DFT results

Compound & Symmetry & Theory & Theoretical band gap in the presence of spin-orbit coupling [eV] \\
\hline
SrSn5 & Immm & r2SCAN meta-GGA & 0.00 \\
U$_{3}$PbRb$_{4}$S$_{12}$ & Im$\bar{3}$m, No. 229 & HSE06 hybrid DFT & 0.83 \\